DFT results

We ran r²SCAN on rhombohedral In2Al3As3P2 [R3m, No. 160] (under biaxial strain of +0.5% in the (0001) plane) and found that its lowest optical phonon frequency at Γ (imaginary shown as negative) is 43.56 1/cm, its orientationally averaged electronic relative permittivity εr,∞ is 8.838 and its direction-averaged n(0) is 2.973.

When rhombohedral ordered Rb2S0.5Se0.5 [R-3m, No. 166] is calculated with rVV10, the lowest optical phonon frequency at Γ (imaginary shown as negative) is 42.00 1/cm.

We ran PET-OMAD-S (machine-learned potential) on rhombohedral Y3NO3 [R-3m, No. 166] and found that its lowest optical phonon frequency at Γ (imaginary shown as negative) is 79.13 1/cm, its directionally averaged lattice thermal conductivity κL at room temperature is 10.41 W m⁻¹ K⁻¹, its lattice thermal conductivity perpendicular to the c axis at room temperature is 9.360 W m⁻¹ K⁻¹, its c-axis lattice thermal conductivity at room temperature is 12.53 W m⁻¹ K⁻¹ and its mean phonon thermal conductivity κph at room temperature, excluding phonon-isotope scattering is 10.42 W m⁻¹ K⁻¹.

When YZnIn2 [P4/mmm] is calculated with GGA-PBEsol, the lowest optical phonon frequency at Γ (imaginary shown as negative) is 87.73 1/cm.